Computed values

DFT (PBEsol) run on La4Pt3Zn (Pmm2) finished: volume = 24.8 Å³ per atom
r²SCAN+rVV10 with HSE06 band edges run on WSi2(001)/ZrSe2(0001) interface (remark: this method failed a lab check: a barrier's change between two metals on one substrate) finished: electron barrier = 0.151 eV, hole barrier = 0.695 eV